YRh(BO3)2 in P-3 by r2SCAN meta-GGA => net spin moment 0.00 Bohr magnetons per atom
ScTiS in P4/nmm by r2SCAN meta-GGA => K<sub>0</sub> 101 GPa